Calculated properties

formula	symmetry	theory	result
Y2Co5P2	P4/mmm, tetragonal	SevenNet-0 (machine-learned potential)	unit cell volume 126.8 Å³; number of formula units Z 1; volume per atom 14.09 Å³
Ga4N2PAs	I-42m, tetragonal	PET-OMat-S (machine-learned potential)	unit cell volume 264.4 Å³; number of atoms in the cell 16
Lu3ScO6	R-3	PBEsol	unit cell volume (hexagonal axes, Z = 6) 796.6 Å³
MgBeZn4S6	P3m1, trigonal	PET-OMat-S (machine-learned potential)	unit cell volume (Z = 1) 236.6 Å³
Mn2F5	C2/c	r2SCAN+U	unit cell volume 311.1 Å³; number of atoms in the cell 28
rhombohedral lanthanum gallate	R-3c, rhombohedral	r2SCAN+rVV10	unit cell volume (hexagonal axes) 350.4 Å³; number of formula units Z 6; volume per atom 11.68 Å³
CdBiAsO5	P-1	PBEsol	unit cell volume (16 atoms) 231.7 Å³
beta′-AgZn	-	PBEsol	unit cell volume 30.29 Å³; number of formula units Z 1